## monoclinic Mg3Cu4Ga2 in C2/m, No. 12
DFT (r2SCAN) results
energy width ΔE of the hyperbolic window: 0.00 eV
interband ε2 averaged over 800–2500 nm: 44

## tetragonal RbCl2 in I4/mmm, No. 139, on the lattice of CsCl2
DFT (r2SCAN) results
mean nearest-neighbour (NN) spacing: 2.711 Å
average nearest-neighbor distance at the 9-coordinate Rb site: 3.680 Å

## Zn9Mn3(PO4)8 in P-1
hybrid DFT (HSE06) results
calculated band-gap energy: 4.4 eV

## rock-salt RbH in Fm-3m, K on Rb's site, in equilibrium with the phases into which the crystal would decompose
r2SCAN+rVV10 with HSE06 band edges results
remark: further charges may be stable
E_form (EF at midgap): 0.02 eV